| crystal | symmetry | system | theory | ΔHf (EF = E_VBM + Eg/2) [eV] |
|---|---|---|---|---|
| beta-Ga2O3 | C2/m | Sb_{Ga}, 4i site, fractional coordinates 0.34, 0, 0.19, growth regime where this defect forms most readily | r2SCAN with HSE06 band edges | -0.63 |
| BaGe2 | Pnma | Al on Ge's site, site 4c at 0.42 0.25 0.59, in the growth that favours it most | r2SCAN with HSE06 band edges | 0.88 |